First-principles data

| Formula | Space group | Theory | As-75 NQR line position [MHz] |
|---|---|---|---|
| HgCdAsBr | Pmma, no. 51 | r²SCAN+D4 | 22.1 |